Compound, Symmetry, Method, Result
InLa2SrO, P4/mmm, r2SCAN+rVV10, EFG Vzz (O) 0.78 ×10²¹ V/m²; electric field gradient asymmetry η at the oxygen nucleus 0.00; O quadrupolar coupling magnitude 0.483 MHz; highest nuclear quadrupole resonance frequency of oxygen 0.145 MHz
Ga3MgY2, Fmmm, r2SCAN, EFG Vzz (Mg) 2.31 ×10²¹ V/m²; electric field gradient asymmetry η at the magnesium nucleus 0.09; Mg quadrupolar coupling magnitude 11.1 MHz; highest nuclear quadrupole resonance frequency of magnesium 3.34 MHz